At the r²SCAN level, Pd2PtGa8 (C2/m) shows a total DOS at the Fermi energy calculated with SOC of 0.22 per eV per atom.